| compound | method | valence offset (film less substrate) [eV] | conduction offset (film less substrate) [eV] |
|---|---|---|---|
| Pnna SnWO4(110) on I41/a AgTcO4(101) | r2SCAN+rVV10 with HSE06 band edges | 1.68 | 0.95 |
| TiCoSb(100) [F-43m]/GaAs(100) [F-43m] heterojunction, fit 2 | r2SCAN+rVV10 with HSE06 band edges | -0.269 | -0.175 |